Calculated properties

Calculations on Al12W (Im-3) (at T = 600 K) with r²SCAN yield a size of cubic forces relative to harmonic forces in per cent for classical thermal motion of 25, a 100 × τ_4ph⁻¹/τ_total⁻¹ for heat-carrying modes of 10 and a percentage contribution of tunneling to thermal conductivity of 18.
Calculations on Bi2Ca5O2 (P4/mmm) with RS-DDH yield a calculated electronic band gap of 1.18 eV.
Calculations on InNiMg2Ba (P4/mmm) with r²SCAN yield a magnetization M of 0.18 μ_B/atom.
With strained cells' stresses (r2SCAN), we obtain for TlUO8HSe2 (P2_1/c) a P-wave modulus M as provided to AMSET of 39 GPa.
With r²SCAN, we obtain for the (100) face of CrCuCaS3 (P2_1/m) (Cu-terminated, with S beneath) a surface energy γ of 0.62 J/m^2.
Calculations on CaBa2C6O6N6 (R-3) with r²SCAN yield a vibrational free energy at 50 K of 120 meV atom⁻¹, a vibrational free energy at 100 K of 118 meV atom⁻¹, a vibrational free energy at 200 K of 110 meV atom⁻¹, a vibrational free energy at 298 K of 96 meV atom⁻¹, a vibrational free energy at 600 K of 28 meV atom⁻¹ and a vibrational free energy at 1000 K of -109 meV atom⁻¹.
Calculations on TiZr4Hf3 (Pmm2) with r²SCAN yield a magnetization M of 0.05 μ_B/atom.
With r²SCAN, we obtain for Am2NaK3O6 (C2/c) a ΔHf of -2.36 eV atom⁻¹.
Calculations on the (100) surface of SrTiVO5 (C2/c) (ending in O over O and SrTiVO) with r²SCAN yield a work function of 3.89 eV.
With r2SCAN+rVV10, we obtain for La5Sb4As (I4/mmm) an electronic density of states N(EF) with SO coupling of 0.08 per eV per atom.
Calculations on BiIn2SbTe4 (P2/m) with r2SCAN+rVV10 yield a N_6s(EF) of Bi in states/(eV·Bi atom) of 0.00, a N_6p(EF) of Bi in states/(eV·Bi atom) of 0.043, a N_5s(EF) of In in states/(eV·In atom) of 0.007, a N_5p(EF) of In in states/(eV·In atom) of 0.024, a N_5s(EF) of Sb in states/(eV·Sb atom) of 0.001 and a N_5p(EF) of Sb in states/(eV·Sb atom) of 0.077.
Calculations on H in an interstitial position (H_i) in GaAgP2Se6 (P-31c) with r2SCAN+rVV10 with HSE06 band edges yield an ε(+/-) − Ev of 0.85 eV and an Ec − ε(+/-) of 0.51 eV.
Calculations on GaN with an ErYO3 overlayer with dielectric-dependent PBE0 (remark: a learned potential made the glass; 4f levels left out) yield a calculated band gap of the dielectric of 5.42 eV.
Calculations on amorphous Hf86Ti14 oxide with r²SCAN (remark: a learned potential made the glass) yield a DC dielectric constant of 21.928.
Calculations on the (101) surface of Si15As11 (P2/m) with r²SCAN yield a surface energy γ of 0.19 J/m^2.
Calculations on RhNi4Fe (P6/mmm) with r²SCAN yield a real part of the dielectric function at 633 nm of -11 and an optical dielectric constant (imaginary part, 633 nm) of 31.
Calculations on Sr2Sn3Bi3 (P-62m) with r2SCAN+rVV10 yield a resistivity–mean free path product along the worst axis of 54.7 ×10⁻¹⁶ Ω m².
With r2SCAN+rVV10, we obtain for MgSHI (P6_3mc) a calculated Eg^dir (with SOC) of 3.69 eV.
Calculations on WCrZr2N4 (C2/m) with r²SCAN yield a mean atomic volume of 10.8 Å³ per atom.
Calculations on AuCuRb2Br2Cl4 (I4/mmm) with r2SCAN+rVV10 yield a valence-band separation Ev1 − Ev2 of 0.92 eV.
With r2SCAN shifted to the HSE06 gap, we obtain for K2Zn3Se4O12 (C2/c) a real part of the refractive index at 589 nm with the electric field 30° off the a axis of 1.70, a 589 nm refractive index for polarization 27° off the c-axis of 1.80 and a refractive index along the b axis at 589 nm of 1.81.
Calculations on CuGaSO (R3m) with PBEsol yield a lowest optical phonon frequency at Γ (imaginary shown as negative) of 79.19 cm^-1.
Calculations on H in an interstitial position (H_i) in rutile (titanium(IV) oxide) with r2SCAN with HSE06 band edges (remark: further charges may be stable) yield an ε(+/0) − Ev of 3.22 eV and a donor ionization energy (+/0) of 0.16 eV.
With r2SCAN+rVV10, we obtain for YNaTeS (R3m) a Vzz(Na) of -0.054 ×10²¹ V/m², an EFG asymmetry parameter η at the Na site of 0.00, a magnitude of CQ(Na) of 0.135 MHz, a highest-frequency Na NQR line of 0.068 MHz, a Vzz(Y) of 1.20 ×10²¹ V/m² and an EFG asymmetry parameter η at the Y site of 0.00.